Computed values

Calculations on Sn-119 Moessbauer spectrometry of beta-caesium tin iodide with r²SCAN+rVV10 yield a chemical isomer shift of tin relative to SnO2 or CaSnO3 of 3.85 mm/s, a Mössbauer quadrupole splitting of tin of -0.04 mm/s, a V_zz at the Sn nucleus of 0.45 ×10²¹ V/m² and a quadrupole asymmetry parameter for tin of 0.00.
With r2SCAN meta-GGA, we obtain for Sn-119 Moessbauer spectrometry of SnNb14Ta in P4/mmm, No. 123 a chemical isomer shift of tin relative to SnO2 or CaSnO3 of 1.43 mm/s, a Mössbauer quadrupole splitting of tin of 0.06 mm/s, a V_zz at the Sn nucleus of -0.70 ×10²¹ V/m² and a quadrupole asymmetry parameter for tin of 0.00.
Calculations on Sn-119 Moessbauer spectrometry of Sn2CaAs2 in R-3m, No. 166 with r²SCAN+rVV10 yield a chemical isomer shift of tin relative to SnO2 or CaSnO3 of 2.77 mm/s, a Mössbauer quadrupole splitting of tin of 0.58 mm/s, a V_zz at the Sn nucleus of -6.98 ×10²¹ V/m² and a quadrupole asymmetry parameter for tin of 0.00.
With r²SCAN+rVV10, we obtain for Sn-119 Moessbauer spectrometry of SnPtSe4 in P2/m, No. 10 a chemical isomer shift of tin relative to SnO2 or CaSnO3 of 1.55 mm/s, a Mössbauer quadrupole splitting of tin of 0.42 mm/s, a V_zz at the Sn nucleus of -4.90 ×10²¹ V/m² and a quadrupole asymmetry parameter for tin of 0.52.
Calculations on Sn-119 Moessbauer spectrometry of SnInAu6 in P4/mmm, No. 123 with r2SCAN meta-GGA yield a chemical isomer shift of tin relative to SnO2 or CaSnO3 of 2.20 mm/s, a Mössbauer quadrupole splitting of tin of -0.14 mm/s, a V_zz at the Sn nucleus of 1.72 ×10²¹ V/m² and a quadrupole asymmetry parameter for tin of 0.00.
With r2SCAN meta-GGA, we obtain for Sn-119 Moessbauer spectrometry of SnZnZr6 in Pm-3, No. 200 a chemical isomer shift of tin relative to SnO2 or CaSnO3 of 1.55 mm/s and a Mössbauer quadrupole splitting of tin of 0.00 mm/s.
Calculations on Sn-119 Moessbauer spectrometry of antiperovskite SnCa3O with r2SCAN meta-GGA yield a chemical isomer shift of tin relative to SnO2 or CaSnO3 of 1.65 mm/s and a Mössbauer quadrupole splitting of tin of 0.00 mm/s.
Calculations on Sn-119 Moessbauer spectrometry of SnAg3Sr2 in Cm, No. 8 with r2SCAN meta-GGA yield a chemical isomer shift of tin relative to SnO2 or CaSnO3 of 1.91 mm/s, a Mössbauer quadrupole splitting of tin of -0.57 mm/s, a V_zz at the Sn nucleus of 6.81 ×10²¹ V/m² and a quadrupole asymmetry parameter for tin of 0.13.
With r2SCAN meta-GGA, we obtain for Sn-119 Moessbauer spectrometry of SnPtRhTi in I-4m2, No. 119 a chemical isomer shift of tin relative to SnO2 or CaSnO3 of 1.28 mm/s, a Mössbauer quadrupole splitting of tin of -0.67 mm/s, a V_zz at the Sn nucleus of 8.06 ×10²¹ V/m² and a quadrupole asymmetry parameter for tin of 0.00.
With r2SCAN meta-GGA, we obtain for Sn-119 Moessbauer spectrometry of Sn3PdRh2Y3 in P-62m, No. 189 a chemical isomer shift of tin relative to SnO2 or CaSnO3 of 1.73 mm/s, a Mössbauer quadrupole splitting of tin of 1.15 mm/s, a V_zz at the Sn nucleus of -13.8 ×10²¹ V/m² and a quadrupole asymmetry parameter for tin of 0.19.
Calculations on Sn-119 Moessbauer spectrometry of SnIn5Ag in C2/c, No. 15 with r2SCAN meta-GGA yield a chemical isomer shift of tin relative to SnO2 or CaSnO3 of 2.71 mm/s, a Mössbauer quadrupole splitting of tin of -0.37 mm/s, a V_zz at the Sn nucleus of 4.35 ×10²¹ V/m² and a quadrupole asymmetry parameter for tin of 0.36.